Simulation summary

Task: estimate the HSE06 hybrid DFT result for tetragonal Pd20AgAu3 intermetallic (I4/mmm, tetragonal) (remark: doubtful: the differences between the cells may be largely numerical noise or rounding).
Answer: density of states within about 0.4 eV of the Fermi level 0.966 states/eV per atom

Q: What does r2SCAN+rVV10 with HSE06 band edges give for V on Bi's site in Bi2Se2S (R3m) (site 3a at 0 0 0.2)?
A: The transition level above valence band (+2/+1) is 0.45 eV, the transition level below conduction band (+2/+1) is 0.66 eV, the transition level above valence band (+1/0) is 0.47 eV, the transition level below conduction band (+1/0) is 0.64 eV, the transition level above valence band (0/-1) is 0.93 eV and the transition level below conduction band (0/-1) is 0.18 eV.

Q: What does r2SCAN+rVV10 give for tetragonal Mg2Sc2Cu intermetallic (I4/mmm, tetragonal) (-1.5% uniaxial strain along [100])?
A: The volume is 20.4 Å³ per atom.

Q: What does HSE12s+SOC give for rhombohedral Ta7Nb7V7C12P2 (R3, rhombohedral) (far pair) (remark: doubtful: it includes the strain energy of another functional's geometry)?
A: The interaction energy of the pair (negative for attraction) is -0.618 eV.

Task: estimate the r2SCAN meta-GGA result for hexagonal PaNiAs (protactinium nickel arsenide) (P-6m2, hexagonal).
Answer: interband ε2 (3 eV) 12 and interband ε2 (5 eV) 11

Q: What does r2SCAN meta-GGA give for monoclinic Fe3RhPt6 intermetallic (P21/m, monoclinic)?
A: The formation energy is -0.23 eV per atom.

Q: What does r2SCAN meta-GGA give for cubic Tb2MnGa6 intermetallic (Fm-3m, cubic)?
A: The bulk modulus is 84 GPa.

Task: estimate the r2SCAN meta-GGA result for LaTiOsO6 (P312).
Answer: energy above hull 14 meV/atom, cohesive energy 6.40 eV/atom, density 6.52 g/cm³ and formation energy with spin-orbit coupling -2.644 eV/atom

Q: What does r2SCAN meta-GGA give for orthorhombic BaMgAg2Au intermetallic (Imm2, orthorhombic)?
A: The elastic constant (C11) is 63.2 GPa, the elastic constant (C12) is 37.8 GPa, the elastic constant (C13) is 48.6 GPa, the elastic constant (C22) is 62.9 GPa, the elastic constant (C23) is 44.8 GPa and the elastic constant (C33) is 74.3 GPa.

Task: estimate the r2SCAN+U result for MnSnF4 (C2/c).
Answer: elastic constant (C46) 2.5 GPa

Q: What does r2SCAN+rVV10 with HSE06 band edges give for SnS2 on Mo0.5W0.5Se2 (remark: this method failed a lab check: barrier for holes)?
A: The hole barrier from the lower sheet into the upper is 1.91 eV.

Q: What does r2SCAN+D3(BJ)-ATM give for tetragonal ordered InAs0.875Sb0.125 (P-4m2, tetragonal)?
A: The volume is 28.9 Å³ per atom.

Task: estimate the HISS result for hexagonal MnAl6Si2 (manganese aluminum silicide) (P-62m, hexagonal).
Answer: bulk modulus 112 GPa

Q: What does r2SCAN meta-GGA give for Ta migration by the interstitial mechanism in Si (Fd-3m) (diamond-cubic, charge 0, unpaired electrons: 1) (remark: If the spin changes on the way, to 3 unpaired electrons, the barrier in r2SCAN could be as low as 2.43 eV; If the spin changes on the way, to 3 unpaired electrons, the barrier in HSE06 could be as low as 2.36 eV)?
A: The migration barrier (in all three dimensions) is 2.57 eV.

Task: estimate the r2SCAN with HSE06 band edges result for interstitial N in HfO2 (Pca21) (in the growth that favours it most) (remark: further charges may be stable).
Answer: formation energy with Fermi level at valence band top (charge +3) 1.09 eV, formation energy with Fermi level at valence band top (charge +2) 2.27 eV, formation energy with Fermi level at valence band top (charge +1) 3.55 eV, formation energy with Fermi level at valence band top (charge 0) 5.55 eV, formation energy with Fermi level at valence band top (charge -1) 8.33 eV and formation energy with Fermi level at valence band top (charge -2) 12.42 eV

Task: estimate the r2SCAN+rVV10 result for AlP(100) covered by RbBr(100).
Answer: work of separation 0.451 J/m², shortest distance across 2.42 Å and interface dipole -1.12 eV